Simulation summary

YPSe4 [P-1, triclinic]; r2SCAN+rVV10; density 4.47 g/cm³; E_compound − E_competing phases -31 meV/atom; atomization energy per atom 4.10 eV per atom
ReW7Zr24N48 [Cm, monoclinic]; r²SCAN; density 7.21 g/cm³; atomization energy per atom 6.77 eV per atom
Bi3RhO7 [C2221]; r²SCAN; density 9.23 g/cm³
Co2CuO3 [P63mc, hexagonal]; r2SCAN+U; density 6.02 g/cm³; E_compound − E_competing phases 68 meV/atom
MgNH2F [Pmm2, orthorhombic]; r²SCAN; density 1.99 g/cm³; E_compound − E_competing phases 74 meV/atom; atomization energy per atom 3.90 eV per atom
amorphous Y43Zr43Hf14 oxide; r2SCAN+rVV10 (remark: a learned potential made the glass); density 5.98 g/cm³
Hf3Ba6S13 [P2, monoclinic]; r2SCAN+rVV10; density 4.94 g/cm³; E_compound − E_competing phases 25 meV/atom; atomization energy per atom 5.48 eV per atom
Ga3ZnY2 [P3m1, trigonal]; r²SCAN; density 6.21 g/cm³; E_compound − E_competing phases 35 meV/atom; atomization energy per atom 3.73 eV per atom; N(EF) 0.47 per eV per atom